We ran r2SCAN on Ti₆Ir₅Ga (No. 12) and found that its nearest-neighbour bond length d(Ti–Ir) is 2.56 Å, its NN Ti–Ti separation is 2.57 Å and its nearest-neighbour bond length d(Ti–Ga) is 2.71 Å. When In₄AlS₆ (No. 9) is calculated with r²SCAN+rVV10, the nearest-neighbour bond length d(Al–S) is 2.24 Å and the nearest-neighbour bond length d(In–S) is 2.43 Å. We ran r²SCAN+rVV10 on PaHI2 (R3m) and found that its nearest-neighbour bond length d(Pa–H) is 2.30 Å and its nearest-neighbour bond length d(Pa–I) is 3.21 Å. When C₅H₈O₅ (No. 5) is calculated with r²SCAN+rVV10, the nearest-neighbour bond length d(H–O) is 0.98 Å, the nearest-neighbour bond length d(C–H) is 1.08 Å and the nearest-neighbour bond length d(C–O) is 1.22 Å.